{"formula": "(110) Sc3Hf3Ru8Bi2 surface", "sg": "#221", "xc": "RPBE", "remark": "on the ScHfRu2 side of (110), next to Hf, Ru and Sc", "ΔE‡(N2* dissociation, RPBE) [eV]": 1.34, "E_TS for N2 dissociation in RPBE [eV]": 0.06, "final-state energy E_FS for N2 dissociation (adjacent fragments, RPBE) [eV]": -1.35}